With DFT-PBEsol, we obtain for Al4InPSb4 (I-4, no. 82) (at 1 GPa) a Debye temperature ΘD from the average sound velocity of 283.0 K.

With MACE-MPA-0 (machine-learned potential), we obtain for Pd2InAl (P63/mmc) a Debye temperature ΘD from the average sound velocity of 268.7 K.

Calculations on LaTlTe2 (R3m, no. 160) with DFT-PBEsol yield a Debye temperature ΘD from the average sound velocity of 143.2 K.

Calculations on Nb2LiNaS4 (P-3m1, no. 164) with DFT (LDA) yield a Debye temperature ΘD from the average sound velocity of 481.6 K.

With DFT-PBEsol, we obtain for Co2NiSn3 (C2/m) a Debye temperature ΘD from the average sound velocity of 248.4 K.

With DFT-PBEsol, we obtain for MnTa2 (P2_1/m, no. 11) a Debye temperature ΘD from the average sound velocity of 257.3 K.

With DFT-PBEsol, we obtain for Lu3Y2LaN6 (C2/m, no. 12) a Debye temperature ΘD from the average sound velocity of 496.0 K.

With DFT-PBEsol, we obtain for TlNaS5 (Cm, no. 8) a Debye temperature ΘD from the average sound velocity of 179.4 K.

Calculations on HfGe (Pnma) (on the lattice of HfSi) with DFT-PBEsol yield a Debye temperature ΘD from the average sound velocity of 357.6 K.

With MACE-MPA-0 (machine-learned potential), we obtain for LaCeAu2Sb2Bi2 (Pmm2, no. 25) ((1,1) superlattice) a Debye temperature ΘD from the average sound velocity of 180.6 K.

Calculations on Pt3CoSe6 (R-3, no. 148) with DFT-PBEsol yield a Debye temperature ΘD from the average sound velocity of 200.7 K.

With DFT (r2SCAN), we obtain for CdMg3RbP3 (Pmm2, no. 25) a Debye temperature ΘD from the average sound velocity of 270.1 K.

With DFT-PBEsol, we obtain for GaPS2Se2 (P1, no. 1) a Debye temperature ΘD from the average sound velocity of 232.0 K.

With DFT-PBEsol, we obtain for Mg2ZnHgS4 (P-42m) a Debye temperature ΘD from the average sound velocity of 263.7 K.

With DFT-PBEsol, we obtain for GaNiAu4 (Cmmm, no. 65) a Debye temperature ΘD from the average sound velocity of 175.9 K.

With DFT-PBEsol, we obtain for PtFeTi2 (P4/mmm, no. 123) a Debye temperature ΘD from the average sound velocity of 319.5 K.